{"formula": "β-Ga2O3", "case": "carbon on the oxygen site complexed with calcium on the gallium site", "xc": "r²SCAN", "remark": "the host may rearrange around C_O–Ca_Ga(+3); C_O–Ca_Ga(+3) may not be converged", "E_bind (energy cost of separating the pair) for C_O^{4+} + Ca_Ga^{1-} ⇌ (C_O-Ca_Ga)^{3+} [eV]": 1.40}
{"formula": "HfZrO4", "sg": "Pc", "case": "Al on Hf's site next to Si on Hf's site, an ordered alloy", "xc": "HSE", "remark": "some electrons of Al_Hf–Si_Hf(-3) may be the host's own; some electrons of Si_Hf(-2) may be the host's own", "E_bind (energy cost of separating the pair) for EF at the CBM [eV]": 0.53}
{"formula": "θ-Al2O3", "sg": "C2/m", "case": "N on O's site next to a vacancy of Al", "xc": "PBE0", "remark": "N_O–v_Al can rearrange into a lower defect", "E_bind (energy cost of separating the pair) for N_O^{1+} + V_Al^{0} ⇌ (N_O-V_Al)^{1+} [eV]": 4.46, "E_bind (energy cost of separating the pair) for N_O^{1+} + V_Al^{1-} ⇌ (N_O-V_Al)^{0} [eV]": 3.18, "E_bind (energy cost of separating the pair) for N_O^{0} + V_Al^{2-} ⇌ (N_O-V_Al)^{2-} [eV]": 1.04}
{"formula": "alpha-quartz SiO2", "sg": "P3221", "case": "C on Si's site next to a vacancy of Si", "xc": "HSE", "remark": "C_Si–v_Si(0) may not be converged; C_Si–v_Si can rearrange into a lower defect", "E_bind (energy cost of separating the pair) for EF at the VBM [eV]": -0.14, "E_bind (energy cost of separating the pair) for EF at midgap [eV]": 0.67, "E_bind (energy cost of separating the pair) for neutral pair from neutral constituents [eV]": 0.67}